DFT results

Formula  Symmetry  Theory  Result
indium selenide In3Se2  No. 43  r2SCAN+rVV10  E_above_hull 99 meV per atom; cohesive energy per atom 3.09 eV per atom; electronic density of states at the Fermi level N(EF) 0.15 per eV per atom; unenhanced Sommerfeld coefficient γ 1.80 mJ/(mol K²); calculated density 6.55 g/cm³
indium aluminum tin oxide InAlSnO4  No. 12  PET-MAD, harmonic, on a structure that the potential relaxed and DFT didn't  first phononic band gap edge ratio from a machine-learned interatomic potential (upper/lower, 1 when there is no gap) 1.02; EZP (ML potential) 67.3 meV per atom; vibrational entropy at 298 K by a learned potential 139.3 J/(mol K)
Hf2FeIr2CuGa2  No. 115  r²SCAN  E_above_hull 117 meV per atom; cohesive energy per atom 5.73 eV per atom; electronic density of states at the Fermi level N(EF) 0.50 per eV per atom; unenhanced Sommerfeld coefficient γ 9.36 mJ/(mol K²); calculated density 13.73 g/cm³; formation energy E_f calculated with spin–orbit coupling (SOC) -0.575 eV per atom
gallium selenide Ga2Se5  No. 87  r2SCAN+rVV10  heat capacity at constant volume (50 K) 62.3 J/(mol K); heat capacity at constant volume (100 K) 118.3 J/(mol K); heat capacity at constant volume (200 K) 156.1 J/(mol K); heat capacity at constant volume (298 K) 165.9 J/(mol K); heat capacity at constant volume (600 K) 172.2 J/(mol K); heat capacity at constant volume (1000 K) 173.6 J/(mol K)